Simulation summary

| crystal | symmetry | system | lab value | theory | result |
|---|---|---|---|---|---|
| ScPt2B2C | I4/mmm | - | - | r²SCAN | crystal density 10.48 g/cc; cohesion energy 6.43 eV per atom; total DOS at the Fermi energy 0.43 per eV per atom |
| CuNiMn | Imm2 | - | - | r²SCAN | crystal density 8.27 g/cc; formation energy ΔE_cp relative to the most competing phases 91 meV per atom; cohesion energy 4.03 eV per atom; total DOS at the Fermi energy 0.39 per eV per atom |
| Th3C2As | P6_3/mmc | - | - | r²SCAN | crystal density 9.98 g/cc; cohesion energy 6.77 eV per atom; total DOS at the Fermi energy 0.277 per eV per atom |
| FeNiGe | P63/mmc | - | - | r²SCAN | crystal density 8.54 g/cc; formation energy ΔE_cp relative to the most competing phases 50 meV per atom; cohesion energy 4.53 eV per atom; total DOS at the Fermi energy 0.47 per eV per atom |
| NaUTeO6 | Cm | no spin | - | r²SCAN | crystal density 4.93 g/cc; cohesion energy 5.04 eV per atom |
| PdIrCo6 | P-6m2 | - | - | r²SCAN | crystal density 11.46 g/cc; formation energy ΔE_cp relative to the most competing phases 21 meV per atom; cohesion energy 4.93 eV per atom; total DOS at the Fermi energy 0.84 per eV per atom |
| CoF2 | P3221 | - | CoF2 (tetragonal, P42/mnm): density 4.46 g/cm³ | r2SCAN+U | crystal density 3.97 g/cc; formation energy ΔE_cp relative to the most competing phases 215 meV per atom |
| gamma-glycine (C2H5O2N) | - | - | - | vdW-DF2 | crystal density 1.52 g/cc |
| A15 GaNb3 | - | - | a = 5.176 Å (A15) | r²SCAN | crystal density 8.432 g/cc; mean nearest-neighbor separation 2.655 angstrom; a 5.158 angstrom; mean Ga-site bond distance (CN = 12) 2.883 angstrom |
| UCrB4 | P6/mmm | - | - | PBE | crystal density 9.98 g/cc; formation energy ΔE_cp relative to the most competing phases 89 meV per atom; cohesion energy 6.40 eV per atom; total DOS at the Fermi energy 0.72 per eV per atom |
| GdCsSe2 | R-3m | - | - | PBE | crystal density 5.51 g/cc; formation energy ΔE_cp relative to the most competing phases -77 meV per atom; cohesion energy 4.15 eV per atom |
| FeNiKF6 | P312 | - | - | r2SCAN+U | crystal density 3.24 g/cc; formation energy ΔE_cp relative to the most competing phases 20 meV per atom |